First-principles data

formula; space group; system; theory; result
K2LiScP2; #72; -; r²SCAN+rVV10; "electron density-of-states effective mass 3.5 m₀; effective density of states in the conduction band at 300 K 1.6e+20 cm^-3; gap to the next-higher conduction band 0.15 eV; hole effective mass 0.87 m₀; effective hole mass for density of states calculations 1.8 m₀; Nv at 300 K 5.9e+19 cm^-3"
Ti3PdC; #140; -; r2SCAN; "color coordinate L* 74; CIELAB a* 1; CIELAB b* -7; CIE 1976 a,b chroma 7"
TaAg; #123; -; r2SCAN; bulk modulus B0 170 GPa
HfNiGe; Pnma; on the lattice of TiNiGe; PBEsol; density of electronic states g(E) within roughly 0.4 eV on either side of the Fermi level 0.355 states/eV per atom